[hybrid DFT (HSE06)] C13H10CdCl2N6 (P-1): calculated band gap = 3.76 eV
[hybrid DFT (HSE06)] Cs2Np3O8(SeO3)2 (P-1, no. 2): calculated band gap = 3.41 eV
[hybrid DFT (HSE06)] Ag2Hf2NbPO10 (C2, no. 5): calculated band gap = 4.17 eV
[DFT (r2SCAN)] nickel germanide (P213, no. 198), constrained to the RhGe lattice: calculated band gap = 0.00 eV
[HSE06@PBE] Zn6SSe4Te (P3m1, no. 156): calculated band gap = 1.29 eV
[hybrid DFT (HSE06)] SrFe2AsN (Cmcm, no. 63): calculated band gap = 0.00 eV
[DFT (LDA)] Ag2InScSe3S (P1, no. 1): calculated band gap = 1.05 eV
[hybrid DFT (HSE06)] La6P5F (C2/m, no. 12): calculated band gap = 0.00 eV